Simulation summary

formula; space group; system; functional; remark; result; experiment
CaCu2SiS4; I-42m; +1.6% [100] uniaxial strain; SevenNet-l3i5 (machine-learned potential); -; wavenumber of the lowest-lying optical phonon at the Brillouin zone centre (negative if imaginary) 49.69 cm^-1; -
ScRh2Pt; P4/mmm; -; PET-OMat-S (machine-learned potential); -; wavenumber of the lowest-lying optical phonon at the Brillouin zone centre (negative if imaginary) 135.3 cm^-1; -
MgPt2In; I4/mmm; -; SevenNet-l3i5 (machine-learned potential); -; wavenumber of the lowest-lying optical phonon at the Brillouin zone centre (negative if imaginary) 90.40 cm^-1; -
isokite (CaMgPO4F); -; +1.12% shear deformation between [100] and [010]; r2SCAN; -; "wavenumber of the lowest-lying optical phonon at the Brillouin zone centre (negative if imaginary) 43.65 cm^-1; orientationally averaged electronic relative permittivity ε_r,∞ 2.623; long-wavelength refractive index n_∞ averaged over polarisation directions 1.619"; unstrained CaMgPO4F (isokite, C2/c): refractive index 1.594 (at 589 nm, monoclinic)
LaAsO4; I41/a; -; r2SCAN; -; "wavenumber of the lowest-lying optical phonon at the Brillouin zone centre (negative if imaginary) 111.9 cm^-1; orientationally averaged electronic relative permittivity ε_r,∞ 3.729; long-wavelength refractive index n_∞ averaged over polarisation directions 1.931; birefringence (n_e − n_o) -0.016"; -
Mn2GaSi; P4/mmm; lattice parameters set to Mn2AlSi values; r2SCAN; doubtful: the cells may be in different spin or electronic states, so their differences needn't come from the stated change; wavenumber of the lowest-lying optical phonon at the Brillouin zone centre (negative if imaginary) 171.8 cm^-1; -
TaNb2; Cmcm; -; PET-OMAD-S (machine-learned potential); -; wavenumber of the lowest-lying optical phonon at the Brillouin zone centre (negative if imaginary) 76.60 cm^-1; -
Cu5InF8; C2/m; -; PET-MAD-S 1.6 (machine-learned potential); doubtful: it relaxed to a cell whose proportions differ from the given one's by over 8%; wavenumber of the lowest-lying optical phonon at the Brillouin zone centre (negative if imaginary) -28.02 cm^-1; -